First-principles data

[r²SCAN+rVV10] Sr₉C₂₈O₆ (P312): total spin moment per formula unit = 0.00 μB
[r²SCAN+rVV10] pyroxene-type BiGaO₃: total spin moment per formula unit = 0.00 μB
[DFT-r2SCAN] Ni₆Ge₃Sb (C2): total spin moment per formula unit = 0.00 μB
[DFT-r2SCAN] Mn₃Si₂Se₆ (P3̄1c): total spin moment per formula unit = 5.00 μB
[r²SCAN+rVV10] Na₃CuF₄ (R3m): total spin moment per formula unit = 0.00 μB
[DFT-r2SCAN] CsAgSiCl₆ (P1̄): total spin moment per formula unit = 0.00 μB
[DFT-PBE] LuAgSn (P6̄2m): total spin moment per formula unit = 0.00 μB
[DFT-r2SCAN] Hf4Fe2Sn5 (P2/m): total spin moment per formula unit = 0.00 μB
[rSCAN] TaNbMo2Ir4Si4 (Pm) (remark: another spin order may be lower): total spin moment per formula unit = 1.40 μB
[DFT-PBEsol] Mn₃Ga₄ (Immm) (remark: another spin order may be lower): total spin moment per formula unit = 7.41 μB
[DFT-PBEsol] Mn2Pd5Si (Pbam) (remark: not the ground state): total spin moment per formula unit = 9.50 μB
[r²SCAN+rVV10] Ba₂SnTe₃ (P3̄m1): total spin moment per formula unit = 0.00 μB
[r²SCAN+U+rVV10] ilmenite-type MnTiO₃: total spin moment per formula unit = 0.00 μB
[r²SCAN+U] AlCrV₂O₆ (R3): total spin moment per formula unit = 1.0 μB
[rev-vdW-DF2] Ca2Ga2Br (P63/mmc): total spin moment per formula unit = 0.00 μB
[r²SCAN+U] Rb4Fe3F12 (C2/m): total spin moment per formula unit = 6.00 μB